DFT results

According to DFT (r2SCAN), orthorhombic YbNiGe [Pnma, no. 62] has an electric field gradient V<sub>zz</sub> at Ni of 3.06 ×10²¹ V/m², an asymmetry parameter of the electric field gradient at Ni of 0.17, a Ni NQCC (absolute value) of 12.0 MHz, a highest NQR transition frequency for Ni of 6.02 MHz, an electric field gradient V<sub>zz</sub> at Ge of 5.87 ×10²¹ V/m² and an asymmetry parameter of the electric field gradient at Ge of 0.32.
At the r²SCAN+rVV10 level, triclinic C<sub>17</sub>H<sub>16</sub>Br<sub>2</sub>N<sub>2</sub> [P-1, no. 2] shows an occupation n_4p per Br atom of 5.0 and a mean energy of the filled bromine 4p states measured from the valence band edge of -2.92 eV.
According to DFT (r2SCAN), hexagonal Ti<sub>3</sub>Ir<sub>2</sub>Ga<sub>3</sub> [P-62m, no. 189] (fixed Ti<sub>3</sub>Co<sub>2</sub>Ga<sub>3</sub> cell) has a lowest zone-centre optic mode frequency (negative when imaginary) of 120.7 cm-1.
At the r²SCAN+DMFT at 600 K with a fixed double counting, paramagnetic level, rhombohedral TiVO<sub>3</sub> [R3c, no. 161] (double counting: fixed, kelvin: 600) shows a max. long-lived local moment m<sub>z</sub> (DMFT, PM phase) of 2.47 μ_B.
At the DFT (r2SCAN) level, monoclinic Rh<sub>2</sub>SnAs [P2<sub>1</sub>/c, no. 14] shows a Rh 4d PDOS at E<sub>F</sub> (states/eV/Rh atom) of 0.20, a Sn 5s PDOS at E<sub>F</sub> (states/eV/Sn atom) of 0.023, a Sn 5p PDOS at E<sub>F</sub> (states/eV/Sn atom) of 0.097, an As 4s PDOS at E<sub>F</sub> (states/eV/As atom) of 0.025 and an As 4p PDOS at E<sub>F</sub> (states/eV/As atom) of 0.14.
According to r²SCAN + SOC, electron carriers in orthorhombic BiScO<sub>4</sub> [Cmmm, no. 65] (remark: The undoped crystal's own electrons and holes change the coefficient by 10 μV/K or more up to 10¹⁸ per cm³ at 900 K, and the second set's often at heavier doping and lower temperature too. Those values hang on the gap, and on giving electrons and holes the same relaxation time. r2SCAN usually makes a gap too narrow. HSE06 gives these bands a gap of 1.80 eV) has a Seebeck coefficient at 300 K and a carrier concentration of 1e+18 cm⁻³ of -328 μV/K, a Seebeck coefficient at 300 K and a carrier concentration of 1e+19 cm⁻³ of -148 μV/K and a Seebeck coefficient at 300 K and a carrier concentration of 1e+20 cm⁻³ of -42 μV/K.
According to rev-vdW-DF2, tetragonal BaTiO<sub>3</sub> has a cell length a of 3.979 Å and a c-axis length of 4.082 Å. Measurements on BaTiO3 (P4mm) find a = 3.992, c = 4.036 Å (tetragonal perovskite, 298 K).
According to HSE06 + SOC, hole-type charge carriers in orthorhombic Zn<sub>2</sub>SiO<sub>5</sub> [Imm2, no. 44] (remark: The holes are so heavy that they may hop rather than move in bands, which the calculation assumes) has a Seebeck coefficient at 300 K and a carrier concentration of 1e+18 cm⁻³ of 776 μV/K, a Seebeck coefficient at 300 K and a carrier concentration of 1e+19 cm⁻³ of 577 μV/K, a Seebeck coefficient at 300 K and a carrier concentration of 1e+20 cm⁻³ of 378 μV/K and a Seebeck coefficient at 300 K and a carrier concentration of 1e+21 cm⁻³ of 178 μV/K.
According to DFT (r2SCAN), monoclinic Y<sub>2</sub>MgHfO<sub>6</sub> [P2<sub>1</sub>/c, no. 14] has a 11 component of the elastic stiffness tensor in Voigt notation of 292 GPa, a 12 component of the elastic stiffness tensor in Voigt notation of 117 GPa, a 13 component of the elastic stiffness tensor in Voigt notation of 102 GPa, a 22 component of the elastic stiffness tensor in Voigt notation of 326 GPa, a 23 component of the elastic stiffness tensor in Voigt notation of 121 GPa and a 33 component of the elastic stiffness tensor in Voigt notation of 198 GPa.
At the DFT (r2SCAN) level, orthorhombic Mg<sub>6</sub>Ir<sub>11</sub>B<sub>6</sub> [Pmmm, no. 47] shows a C<sub>abs</sub>/V of a small sphere in water (400–700 nm) of 15 μm²/μm³ and a C<sub>abs</sub>/V of a small sphere in water (700–1350 nm) of 5.7 μm²/μm³.
According to DFT (r2SCAN), rhombohedral ScHfN<sub>2</sub> [R-3m, no. 166] has a bare conduction-electron plasma energy E<sub>p</sub> of 6.78 eV, a lowest plasmon excitation energy of 2.52 eV, an optical transparency window width ΔE above the plasmon of 0.48 eV, a negative of the ratio of the real to the imaginary part of the permittivity at 633 nm of 6.9, a solar absorptance α<sub>s</sub> (opaque) of 24 % and a visible light transmission (VLT) through a 10 nm film of 90 %.
According to r²SCAN+rVV10, Ir(001) on LiCl(110) (rock salt structure) has a film–substrate separation of 2.32 Å.
According to DFT (r2SCAN), Sc6PtSe2 [P-62m] has an electric field gradient V<sub>zz</sub> at Se of -4.91 ×10²¹ V/m² and an asymmetry parameter of the electric field gradient at Se of 0.00.
According to DFT (r2SCAN), tetragonal SrNi<sub>6</sub>As<sub>2</sub> [P4/mmm, no. 123] has an electric field gradient V<sub>zz</sub> at Sr of -2.99 ×10²¹ V/m², an asymmetry parameter of the electric field gradient at Sr of 0.00, a Sr NQCC (absolute value) of 22.0 MHz, a highest NQR transition frequency for Sr of 3.67 MHz, an electric field gradient V<sub>zz</sub> at As of 5.43 ×10²¹ V/m² and an asymmetry parameter of the electric field gradient at As of 0.00.
At the anisotropic Eliashberg theory in r²SCAN level, Mo5Ge2As2 [C2/m] shows a r2SCAN superconducting critical temperature from the anisotropic Eliashberg equations of 0.0 K.
According to hybrid DFT (HSE06), rhombohedral CdAl<sub>4</sub>As<sub>4</sub>S [R3m, no. 160] (+1.5% (0001) biaxial strain) has a calculated lowest direct band-gap energy E<sub>dir</sub> of 2.349 eV.
At the DFT (r2SCAN) level, hexagonal Co<sub>3</sub>Pd [P-6m2, no. 187] shows a d<sub>NN</sub>(Co–Co) of 2.44 Å and a d<sub>NN</sub>(Pd–Pd) of 2.59 Å.
According to r²SCAN shifted to the HSE06 gap, monoclinic K<sub>2</sub>CdPu<sub>3</sub>O<sub>12</sub> [P2/c, no. 13] has a long-wavelength limit of the optical refractive index n<sub>∞</sub> of 2.12, an electronic dielectric constant of 4.51, a n at 589 nm of 2.26, an optical birefringence (λ → ∞) of 0.093, a Δn(589 nm) of 0.184 and a direct absorption onset at α = 1 μm⁻¹ of 2.69 eV.
At the DFT (LDA) level, monoclinic Mg<sub>4</sub>Ag<sub>2</sub>Au<sub>4</sub>InGa [P2/m, no. 10] shows a density of states within about 0.4 eV of the Fermi energy of 0.252 states/eV per atom.
At the r²SCAN + SOC level, electrons in KNaTiO3 [C2/c] (remark: The electrons are so heavy that they may hop rather than move in bands, which the calculation assumes) shows a maximum PF/τ at 300 K of 8.3 ×10¹⁰ W/(m K² s), a maximum PF/τ at 600 K of 13 ×10¹⁰ W/(m K² s) and a maximum PF/τ at 900 K of 14 ×10¹⁰ W/(m K² s).
At the DFT (r2SCAN) level, hexagonal Ta<sub>2</sub>Fe<sub>3</sub>Ir [P6<sub>3</sub>/mmc, no. 194] shows a calculated electronic band gap of 0.00 eV.
According to DFT (r2SCAN), tetragonal BaLa<sub>2</sub>Mn<sub>2</sub>O<sub>7</sub> [I4/mmm, no. 139] has a site-averaged Mn spin moment (incl. induced contributions) of 3.99 μ_B.
At the DFT (PBEsol) level, rhombohedral Mg<sub>3</sub>NbSbO<sub>8</sub> [R3m, no. 160] shows a compression modulus of 115 GPa.
According to DFT (r2SCAN), orthorhombic Pt<sub>5</sub>Ag<sub>3</sub> [Amm2, no. 38] has an energy width ΔE of the hyperbolic window of 0.00 eV and an average interband dielectric loss factor ε″ over the 800–2500 nm band of 58.
According to r²SCAN+rVV10, GeSn3S7Se [P3m1] (on the lattice of HfSn3S7Se) has a calculated electronic band gap of 0.51 eV.
At the DFT (PBEsol) level, CuAgHgSnSe2Te2 [C2] shows a compression modulus of 52 GPa.
At the r²SCAN+rVV10 level, HfZrPtSe6 [P3m1] (+1% biaxial strain in the (0001) plane) shows an atomic volume of 24.4 Å³/atom.
At the r²SCAN with HSE06 band edges level, H in an interstitial position in hexagonal Ca<sub>3</sub>SbBO<sub>3</sub> [P6<sub>3</sub>/mmc, no. 194] shows a number of unpaired electrons (q = +1) of 0.00, a number of unpaired electrons (q = 0) of 1 and a number of unpaired electrons (q = -1) of 0.00.
According to SOGGA11-X, LiBaSb [P63/mmc] has a calculated lowest direct band-gap energy E<sub>dir</sub> of 2.828 eV.
According to r²SCAN+rVV10 with the gap of HSE06, with independent particles, orthorhombic Li<sub>5</sub>ReN<sub>4</sub> [Pmmn, no. 59] has a largest principal refractive index in the long-wavelength limit of 2.25 and a Wemple–DiDomenico oscillator energy of 6.9 eV.
At the r²SCAN+rVV10 level, amorphous HfO<sub>2</sub>–Sc<sub>2</sub>O<sub>3</sub>–Ta<sub>2</sub>O<sub>5</sub> (86.4 mol% HfO<sub>2</sub>, 8 mol% Sc<sub>2</sub>O<sub>3</sub>, 5.7 mol% Ta<sub>2</sub>O<sub>5</sub>) (remark: a learned potential made the glass) shows a density of 8.66 g/cm3.
At the r²SCAN with HSE06 band edges level, a Ta self-interstitial in orthorhombic LaTaO<sub>4</sub> (growth conditions most conducive to defect formation) (remark: further charges may be stable; The perfect crystal gains by a distortion that a defect or a carrier set off in another calculation, so it is probably unstable at 0 K, and these numbers are for the undistorted form) shows a charge-state +5 formation energy (E<sub>F</sub> at the VB maximum) of -17.14 eV.